formula & symmetry & case & method & bulk modulus [GPa] \\
\hline
LuPd$_{4}$In & F$\bar{4}$3m, no. 216 & - & SevenNet-0 (machine-learned potential) & 143 \\
PtAu & R$\bar{3}$m, no. 166 & - & GGA-PBEsol & 230 \\
CsPo & P6$_{3}$/mmc, no. 194 & - & PET-MAD-S 1.6 (machine-learned potential) & 13 \\
Ba4Sm4Zn2Ni2Mn2Fe2O21 & P-4m2 & - & r²SCAN & 150 \\
BaCu2Sb2Se6 & P-1 & - & r²SCAN+rVV10 & 16 \\
Ba$_{4}$SrCa$_{2}$ & R$\bar{3}$m, no. 166 & - & PET-MAD-S 1.6 (machine-learned potential) & 11 \\
IrIn4 & Im-3m & on the lattice of FeIn4 & HSE & 121 \\
Hf$_{2}$Cu$_{2}$GeSiAs$_{2}$ & P$\bar{4}$m2, no. 115 & - & r²SCAN & 133 \\
Ca3Al2Si2 & Immm & - & r²SCAN & 53 \\
Ba3CaBi2O9 & P-3m1 & - & r²SCAN & 111 \\
InCr(BO$_{3}$)$_{2}$ & R$\bar{3}$, no. 148 & - & r²SCAN+U+rVV10 & 198 \\
CuCrS$_{2}$ & R3m, no. 160 & - & r²SCAN & 101 \\
Ti$_{4}$Ta$_{5}$W$_{4}$Al$_{3}$ & Fm$\bar{3}$m, no. 225 & - & GGA-PBEsol & 187 \\
Pt$_{5}$AgP & P4/mmm, no. 123 & - & r²SCAN & 222 \\
Mg$_{6}$Ga$_{2}$N & Fm$\bar{3}$m, no. 225 & - & r²SCAN & 61 \\
Ti$_{5}$Ir & Cmmm, no. 65 & - & r²SCAN & 137 \\